Computed values

According to PET-MAD-S 1.6+D3(BJ) (machine-learned potential), ScSO in Cmce has a lowest optical phonon at the zone centre (negative if imaginary) of 104.7 cm⁻¹.
At the PET-MAD-S 1.6+D3(BJ) (machine-learned potential) level, CdBe$_{3}$S$_{3}$Se in R3m shows a lowest optical phonon at the zone centre (negative if imaginary) of 46.72 cm⁻¹, a mean lattice thermal conductivity at 300 K of 12.46 W/(m K), a lattice thermal conductivity across the c axis at 300 K of 16.89 W/(m K), a lattice thermal conductivity along the c axis at 300 K of 3.597 W/(m K) and a mean lattice thermal conductivity at 300 K with a single isotope of each element of 12.86 W/(m K).
According to r2SCAN+D3(BJ), MoTiS$_{4}$ in R3m (-2.4% uniaxial strain along [1-100], other dimensions held) has a lowest optical phonon at the zone centre (negative if imaginary) of 34.57 cm⁻¹.
According to PBEsol, K4TlF5 in I4 (on the lattice of Rb4TlF5) has a lowest optical phonon at the zone centre (negative if imaginary) of 32.65 cm⁻¹, a mean electronic relative permittivity of 2.292, a long-wavelength refractive index (mean over directions) of 1.514 and a birefringence (extraordinary less ordinary index) of 0.018.
At the r2SCAN level, MgPbSn4Se6 in P2/m (+1.2% shear strain between [001] and [010]) shows a lowest optical phonon at the zone centre (negative if imaginary) of -49.86 cm⁻¹.
According to BEEF-vdW, BiGaO$_{4}$ in Cmmm (+4.5% shear strain between [100] and [001]) (remark: doubtful) has a lowest optical phonon at the zone centre (negative if imaginary) of 85.60 cm⁻¹.
According to r2SCAN, Ge3Si6C in Cm (-3% uniaxial strain along [001]) has a lowest optical phonon at the zone centre (negative if imaginary) of 102.7 cm⁻¹.
At the Stillinger-Weber (force field) level, ordered Cd$_{0.5}$Hg$_{0.5}$Se in P3m1 shows a lowest optical phonon at the zone centre (negative if imaginary) of 36.56 cm⁻¹.
According to HSE06, PtW$_{5}$ in Cmmm has a lowest optical phonon at the zone centre (negative if imaginary) of -54.60 cm⁻¹.
According to LDA, delta′-dititanium nitride in I4$_{1}$/amd has a lowest optical phonon at the zone centre (negative if imaginary) of 221.6 cm⁻¹.
According to PET-OMAD-S (machine-learned potential), Sr2PdPtCd6 in Amm2 has a lowest optical phonon at the zone centre (negative if imaginary) of 42.55 cm⁻¹.
At the r2SCAN level, Ga$_{3}$Al$_{3}$InP$_{4}$Sb$_{3}$ in Cm (+1.5% biaxial strain in the (001) plane) shows a lowest optical phonon at the zone centre (negative if imaginary) of 42.42 cm⁻¹.
According to Stillinger-Weber (force field), CdHg5Te6 in P3m1 (+1.6% uniaxial strain along [0001]) has a lowest optical phonon at the zone centre (negative if imaginary) of 18.95 cm⁻¹.
At the HSE06+D3(BJ) level, SiGeO4 in I41/a shows a lowest optical phonon at the zone centre (negative if imaginary) of 85.16 cm⁻¹.
According to rVV10, Ni2GeO6 in C2/m (on the lattice of Pd2GeO6) has a lowest optical phonon at the zone centre (negative if imaginary) of 128.7 cm⁻¹.
At the r2SCAN+D3(BJ) level, H2Mg2O3 in P-3m1 shows a lowest optical phonon at the zone centre (negative if imaginary) of 153.1 cm⁻¹.
According to SevenNet-0 (machine-learned potential), CsRb2PF6 in R3 has a lowest optical phonon at the zone centre (negative if imaginary) of 52.85 cm⁻¹.
At the PBEsol level, GaAl2B2N5 in R3m (-2.25% biaxial strain in the (0001) plane) shows a lowest optical phonon at the zone centre (negative if imaginary) of 112.7 cm⁻¹, a mean lattice thermal conductivity at 300 K of 29.03 W/(m K), a lattice thermal conductivity across the c axis at 300 K of 33.71 W/(m K) and a mean lattice thermal conductivity at 300 K with a single isotope of each element of 29.60 W/(m K).
At the HSE06 level, Bi$_{2}$N in I4$_{1}$/amd shows a lowest optical phonon at the zone centre (negative if imaginary) of -206.0 cm⁻¹.
According to rVV10, Sb3Se2 in I4/mmm has a lowest optical phonon at the zone centre (negative if imaginary) of -77.00 cm⁻¹.
At the HSE06 level, BiAuOS in Cmme shows a lowest optical phonon at the zone centre (negative if imaginary) of -33.54 cm⁻¹.
At the PBEsol level, Al$_{2}$RuNb in P4/mmm shows a lowest optical phonon at the zone centre (negative if imaginary) of 142.7 cm⁻¹, a resistivity from phonons at 300 K (in the basal plane) of 16.21 μΩ cm, a resistivity from phonons at 300 K (along c) of 16.96 μΩ cm, an electron-phonon coupling constant λ of 0.443 and an electrons' mean free path at 300 K of 6.608 nm.
According to r2SCAN, ordered CdGeAs$_{0.5}$P$_{1.5}$ in C2 (-1% uniaxial strain along [100]) has a lowest optical phonon at the zone centre (negative if imaginary) of 58.34 cm⁻¹.
At the PBEsol level, Sr2LaYAg2Se6 in Cm shows a lowest optical phonon at the zone centre (negative if imaginary) of 25.37 cm⁻¹.
According to MACE-MPA-0 (machine-learned potential), SnZrCa$_{2}$N$_{4}$ in P2/m (at 4 GPa) has a lowest optical phonon at the zone centre (negative if imaginary) of 102.7 cm⁻¹.
According to MACE-MPA-0 (machine-learned potential), Ag$_{5}$Hf in P4/mmm (-1% biaxial strain in the (001) plane) has a lowest optical phonon at the zone centre (negative if imaginary) of 51.34 cm⁻¹.
At the PBEsol level, ZnSc2SnN4 in I-4 (on the lattice of ZnAl2SnN4) shows a lowest optical phonon at the zone centre (negative if imaginary) of 136.2 cm⁻¹, a mean electronic relative permittivity of 6.737, a long-wavelength refractive index (mean over directions) of 2.596 and a birefringence (extraordinary less ordinary index) of -0.014.
According to PBEsol, LaK$_{2}$RbCl$_{6}$ in R3 has a lowest optical phonon at the zone centre (negative if imaginary) of 51.80 cm⁻¹, a mean electronic relative permittivity of 2.463, a long-wavelength refractive index (mean over directions) of 1.569 and a birefringence (extraordinary less ordinary index) of -0.006.
According to rev-vdW-DF2, PtSnS$_{2}$Se$_{2}$ in Cm has a lowest optical phonon at the zone centre (negative if imaginary) of 81.84 cm⁻¹, a mean lattice thermal conductivity at 300 K of 15.51 W/(m K) and a mean lattice thermal conductivity at 300 K with a single isotope of each element of 16.04 W/(m K).
At the PBEsol level, BaSb2O6 in P-31m shows a lowest optical phonon at the zone centre (negative if imaginary) of 90.95 cm⁻¹, a mean electronic relative permittivity of 3.488, a long-wavelength refractive index (mean over directions) of 1.867 and a birefringence (extraordinary less ordinary index) of -0.145.
According to PET-OMat-S (machine-learned potential), ZnCaSSe in P-4m2 has a lowest optical phonon at the zone centre (negative if imaginary) of 23.66 cm⁻¹.
At the CHGNet 0.3.0 (machine-learned potential) level, WMnBaO$_{6}$ in P312 (+2% uniaxial strain along [11-20], other dimensions held) shows a lowest optical phonon at the zone centre (negative if imaginary) of 59.50 cm⁻¹.